First-principles data

PBEsol run on PbSbO2I (space group #11) finished: static εr = 25